DFT results

Crystal	Space group	Method	Result
Hf2FeCoPt2Al2	P-4m2	r2SCAN meta-GGA	energy above the hull (EAH) 95 meV/atom; cohesive energy (E_coh) 5.88 eV/atom; density of states at the Fermi level 0.30 per eV per atom; bare Sommerfeld coefficient 5.68 mJ/(mol K²); mass density 12.41 g/cm3; formation energy with SOC -0.800 eV/atom
tetragonal CoTaTi₂	P4/mmm	r2SCAN meta-GGA	energy above the hull (EAH) 41 meV/atom; cohesive energy (E_coh) 5.68 eV/atom; density of states at the Fermi level 0.83 per eV per atom; bare Sommerfeld coefficient 7.84 mJ/(mol K²); mass density 9.02 g/cm3; formation energy with SOC -0.171 eV/atom
monoclinic CuNiSi	P2₁/m	r2SCAN meta-GGA	energy above the hull (EAH) 98 meV/atom; cohesive energy (E_coh) 4.63 eV/atom; density of states at the Fermi level 0.37 per eV per atom; bare Sommerfeld coefficient 2.61 mJ/(mol K²); mass density 7.09 g/cm3
hexagonal CoCuP₂Sr₂	P6̄m2	r2SCAN meta-GGA	energy above the hull (EAH) 84 meV/atom; cohesive energy (E_coh) 4.00 eV/atom; density of states at the Fermi level 0.05 per eV per atom; bare Sommerfeld coefficient 0.72 mJ/(mol K²); mass density 4.79 g/cm3
hexagonal GaGe₅Mn₆Zr	P6̄m2	r2SCAN meta-GGA	energy above the hull (EAH) 12 meV/atom; cohesive energy (E_coh) 3.93 eV/atom; density of states at the Fermi level 0.32 per eV per atom; bare Sommerfeld coefficient 9.6 mJ/(mol K²); mass density 7.66 g/cm3
hexagonal RhSbY	P6̄2m	r2SCAN meta-GGA	energy above the hull (EAH) 50 meV/atom; cohesive energy (E_coh) 5.10 eV/atom; density of states at the Fermi level 0.54 per eV per atom; bare Sommerfeld coefficient 3.81 mJ/(mol K²); mass density 8.26 g/cm3; formation energy with SOC -1.062 eV/atom
Ca3Au7Ge4	C2/m	r2SCAN meta-GGA	energy above the hull (EAH) 28 meV/atom; cohesive energy (E_coh) 3.78 eV/atom; density of states at the Fermi level 0.32 per eV per atom; bare Sommerfeld coefficient 10.6 mJ/(mol K²); mass density 10.56 g/cm3; formation energy with SOC -0.523 eV/atom
CrNi3Pd	P-1	r2SCAN meta-GGA	energy above the hull (EAH) 119 meV/atom; cohesive energy (E_coh) 4.25 eV/atom; density of states at the Fermi level 1.10 per eV per atom; bare Sommerfeld coefficient 12.95 mJ/(mol K²); mass density 9.26 g/cm3
rhombohedral As₄P₃SY₈	R3̄m	r2SCAN meta-GGA	energy above the hull (EAH) 4 meV/atom; cohesive energy (E_coh) 5.52 eV/atom; density of states at the Fermi level 0.14 per eV per atom; bare Sommerfeld coefficient 5.1 mJ/(mol K²); mass density 5.00 g/cm3
orthorhombic AlFeGa₂Ir₂Ti₃	Amm2	r2SCAN meta-GGA	energy above the hull (EAH) 47 meV/atom; cohesive energy (E_coh) 5.40 eV/atom; density of states at the Fermi level 0.29 per eV per atom; bare Sommerfeld coefficient 6.21 mJ/(mol K²); mass density 9.41 g/cm3; formation energy with SOC -0.709 eV/atom
tetragonal CaGe₂NiRu	I4̄m2	r2SCAN meta-GGA	energy above the hull (EAH) 0.0 meV/atom; cohesive energy (E_coh) 4.73 eV/atom; density of states at the Fermi level 0.32 per eV per atom; bare Sommerfeld coefficient 3.75 mJ/(mol K²); mass density 6.69 g/cm3
orthorhombic MnNb₂Pt₃	Cmmm	r2SCAN meta-GGA	energy above the hull (EAH) 106 meV/atom; cohesive energy (E_coh) 6.14 eV/atom; density of states at the Fermi level 0.58 per eV per atom; bare Sommerfeld coefficient 8.28 mJ/(mol K²); mass density 14.6 g/cm3; formation energy with SOC -0.612 eV/atom